Computed values

crystal; space group; case; theory; remark; result
C3Nb2V2; No. 160; -; GGA-PBEsol; -; room-temperature resistivity 62.3 μΩ cm
O12PuSb4; No. 204; -; r²SCAN; -; "Pu spin moment magnitude (with SOC) 3.68 μB; net spin magnetic moment including spin–orbit interaction 3.87 μB per formula unit"
antiperovskite CCo3Zn; -; -; r²SCAN; not an altermagnet; "spin polarisation of the current along its most favourable direction 0.00 %; maximum altermagnetic spin splitting 0.00 eV; mean altermagnetic spin-splitting energy ⟨ΔE⟩ 0.000 eV"
AlGe4Ru5; No. 123; -; r²SCAN; -; "Im ε_inter at ħω = 0.5 eV 28; Im ε_inter at ħω = 0.75 eV 11; Im ε_inter at ħω = 1 eV 8.8; Im ε_inter at ħω = 1.25 eV 12; Im ε_inter at ħω = 1.5 eV 12; Im ε_inter at ħω = 2 eV 13"
WMoTe2Se2; P3m1; -; r2SCAN+rVV10; -; "rms displacement of Se along c at 298 K 0.073 Å; Se RMS displacement ⊥ c at 298 K 0.079 Å"
Cd2ORb2Se2; No. 12; -; r²SCAN; -; "mean clamped-ion dielectric constant 4.529; polarization-averaged long-wavelength refractive index 2.128"
BaCu(SeO4)2; P-1; -; r²SCAN; -; "rate of change of the band gap with pressure -52.7 meV/GPa; calculated hydrostatic deformation potential of the gap (dE_g/dlnV) 2.41 eV; calculated a_V (lowest direct gap) 2.46 eV; d ln M/d ln V 0.05; B 45.8 GPa"
PdPtZn4 (1 1 0); No. 12; 13.4 Å film; N12; -; workfunction 3.92 eV